Calculated properties

| Compound | Symmetry | Case | Method | Remark | Result | lab value |
|---|---|---|---|---|---|---|
| C9H16Cl2NO8Pr | P-1 | - | r2SCAN+rVV10 | - | elastic tensor component C44 8.4 GPa; elastic tensor component C55 11.1 GPa; elastic tensor component C66 7.0 GPa; elastic tensor component C14 0.5 GPa; elastic tensor component C15 -3.3 GPa; elastic tensor component C16 1.2 GPa | - |
| BaHoAuTe3 | Cmcm | - | HSE06 hybrid DFT | 4f levels left out | computed smallest direct gap 1.45 eV; computed Eg (with SOC) 0.96 eV; computed Eg^dir (with SOC) 1.28 eV | - |
| double perovskite TaNdSr₂O₆ | - | - | r2SCAN meta-GGA | - | modulus of elasticity in shear 69 GPa; elastic modulus (E) 178 GPa | - |
| Na2CdTeS | P3m1 | at 300 K | r2SCAN+rVV10 | - | phonon frequency below which 50% of the heat is carried 36 cm-1; phonon frequency below which 90% of the heat is carried 127 cm-1 | - |
| tetragonal AuCs₂Br₇ | I4/mmm, #139 | (100) slab, 8.0 Å thick film | PET-OMAD-S+D3(BJ) (machine-learned potential) | - | surface energy σ 0.2 J m⁻² | - |
| orthorhombic Al₅Cu | Pmmm, #47 | - | optPBE-vdW | - | density of electronic states g(E) within roughly 0.2 eV on either side of the Fermi level 0.364 states/eV per atom | - |
| Y2(SO4)3 | Pbcn | - | r2SCAN meta-GGA | - | E above hull 0.0 meV per atom; E_coh 5.33 eV atom⁻¹; volumetric mass density 2.80 g/cm³ | Y2(SO4)3 (phase not stated): density = 2.606 g/cm³ |
| rhombohedral InRu₄Nb₃ | R3̄m, #166 | - | MACE-MPA-0 (machine-learned potential) | - | B0 197 GPa | - |
| rhombohedral In₂Ni₃Mg₂ | R3m, #160 | - | r2SCAN meta-GGA | - | density of electronic states at εF 0.33 per eV per atom | - |
| a-Si₃₃.₃₃O₆₆.₆₇ | - | H_O defect, averaged over sites, EF = E_VBM, relative to H₂ and O₂ molecules | HSE06 hybrid DFT | this method failed its lab check; a learned potential made the glass; HSE06 spreads holes too much in silica | formation energy in charge state +1 1.73 eV; formation energy in charge state 0 6.34 eV; formation energy in charge state -1 11.69 eV | - |
| RhS2O6F2 | P-1 | - | r2SCAN+rVV10 | - | highest spin moment in any atom-centred sphere 0.71 Bohr magnetons | - |
| orthorhombic RuY₃Ge₂ | Pnma, #62 | - | r2SCAN meta-GGA | - | Y 4d electron count per atom (filled states) 2.0; centre of gravity of the occupied Y 4d states with respect to the Fermi energy -1.91 eV; Ru 4d electron count per atom (filled states) 7.5; centre of gravity of the occupied Ru 4d states with respect to the Fermi energy -2.01 eV; Ge 4s electron count per atom (filled states) 1.4; centre of gravity of the occupied Ge 4s states with respect to the Fermi energy -8.47 eV | - |
| wadsleyite (magnesium orthosilicate) | Imma, #74 | calculated at 600 K | r2SCAN meta-GGA | - | grain-interior phonon thermal conductivity parallel to a at 100 nm grain size 8.4 W/(m K); lattice thermal conductivity along the b axis within a single 100 nm grain 7.0 W/(m K); lattice thermal conductivity κL of an individual 100 nm crystallite along the c axis 5.8 W/(m K) | - |
| MgCd2S3 | Imm2 | - | r2SCAN meta-GGA | signs depend on the cell's orientation | NLO coefficient d31 -9.08 pm/V; NLO coefficient d32 8.99 pm/V; NLO coefficient d33 0.14 pm/V | - |
| tetragonal RhMoNb₂ | P4/mmm, #123 | - | r2SCAN meta-GGA | - | volume 16 Å3/atom | - |
| monoclinic K₂Fe₃(P₂O₇)₂·2H₂O | P2₁/c, #14 | - | r2SCAN+U shifted to the HSE06 gap | - | static index of refraction (electronic only) 1.62; high-frequency dielectric constant ε∞ 2.61; refractive index at a wavelength of 589 nm 1.63; long-wavelength birefringence 0.013; birefringence (λ = 589 nm) 0.013; Abbe no. 62 | - |